Simulation summary

Q: What does HISS give for In2PdNi in P4/mmm?
A: The unit cell volume is 64.72 Å³ and the number of formula units Z is 1.